{"compound": "GaSb-I", "method": "r²SCAN0", "conventional cell volume (8 atoms) [Å³]": 225.9}
{"compound": "Cs2Cr2O7", "space_group": "C2/m", "method": "r2SCAN meta-GGA", "unit cell volume [Å³]": 434.7, "number of formula units Z": 2, "volume per atom [Å³]": 19.76}
{"compound": "Cs2Ti2O5", "space_group": "C2/m", "method": "HSE06 hybrid DFT", "conventional cell volume [Å³]": 324.9, "number of formula units Z": 2}
{"compound": "Al4N3P", "space_group": "Cm", "method": "r2SCAN meta-GGA", "unit-cell volume [Å³]": 201.5, "number of atoms in the cell": 16}
{"compound": "2H-GdI2", "method": "r²SCAN+rVV10", "volume of the unit cell [Å³]": 218.9, "number of atoms in the cell": 6}
{"compound": "PbCaVO4", "space_group": "I4mm", "method": "DFT (PBEsol)", "volume of the unit cell (Z = 2) [Å³]": 175.5, "volume per atom [Å³]": 12.54}
{"compound": "beta-Ag2MoO4", "method": "r²SCAN+rVV10", "volume of the conventional unit cell [Å³]": 789.0, "number of formula units Z": 8}
{"compound": "CdMg2ZnS4", "space_group": "P3m1", "method": "SevenNet-l3i5 (machine-learned potential)", "unit cell volume [Å³]": 185.0, "number of formula units Z": 1}